First-principles data

- ordered GdGa₀.₅Al₁.₅ (R3̄m): r²SCAN unit-cell volume (hexagonal axes, 18 atoms) 363.1 Å³, volume per atom 20.17 Å³
- Sc2TaNbO8 (C2): r²SCAN unit-cell volume (48 atoms) 565.6 Å³, volume per atom 11.78 Å³
- Cd₈SeTe₇ (Pmm2): PET-OMat-S+D3(BJ) (machine-learned potential) unit-cell volume 542.5 Å³, number of formula units Z 1, volume per atom 33.91 Å³
- Pt₂FeAl (P4/mmm): r²SCAN unit-cell volume (4 atoms) 56.32 Å³, volume per atom 14.08 Å³
- YRh3Si2 (Cmmm): r2SCAN+rVV10 unit-cell volume 374.6 Å³, number of formula units Z 4, volume per atom 15.61 Å³
- TaWN (P4/nmm): TPSS unit-cell volume (6 atoms) 74.78 Å³
- Na2CdSiS4 (I-4): HSEsol unit-cell volume 378.7 Å³, number of atoms in the cell 16
- Cu₄VCl₇ (F4̄3m): r2SCAN+U unit-cell volume 1116 Å³, number of formula units Z 4
- Na₃Y₃PdO₈ (R3̄m): r²SCAN unit-cell volume (hexagonal axes) 626.0 Å³, number of formula units Z 3, volume per atom 13.91 Å³
- Bi₂PdHfO₆ (P2₁/c): r2SCAN+rVV10 unit-cell volume 274.2 Å³, number of formula units Z 2, volume per atom 13.71 Å³
- Bi (I41/amd): r2SCAN+rVV10 unit-cell volume 131.5 Å³, number of atoms in the cell 4
- Sr₂PdIn₃ (Cm): PET-OMat-S (machine-learned potential) unit-cell volume 340.6 Å³, number of formula units Z 2, volume per atom 28.38 Å³
- NaIrTe2 (R3m): GGA-PBEsol unit-cell volume (hexagonal axes) 309.0 Å³, number of formula units Z 3
- SrIr₂BeB (P4/mmm): r²SCAN unit-cell volume 171.7 Å³, number of formula units Z 2, volume per atom 17.17 Å³
- Y2CS (C2/m): HSE unit-cell volume 324.2 Å³, number of formula units Z 4
- Sc₂Ir (I4/mmm): LDA unit-cell volume (6 atoms) 113.4 Å³, volume per atom 18.89 Å³